Calculated properties

Calculations on TlAgMnI₄ (#82) with HSE yield a largest magnitude of the magnetisation integrated over one Mn-centred atomic sphere of 4.57 μB. Calculations on tin(IV) sulfide (#166) (on the lattice of ZrS2) with r2SCANh yield a calculated VBM–CBM gap of 1.9 eV. In experiments on unstrained SnS2 (hexagonal, P-3m1), the band gap is 2.3 eV. Calculations on SrVO₂(SeO₃)F (#61) with r²SCAN yield a r2SCAN band gap without spin-orbit coupling of 3.29 eV. Calculations on a tellurium vacancy in LaBi₃Te₆ (#11) (site 2e at 0.12 0.25 0.48) with HSE (remark: further charges may be stable) yield a (0/2+) thermodynamic transition level above the valence band edge of 0.54 eV and a (0/2+) thermodynamic transition level below the conduction band edge of 0.59 eV.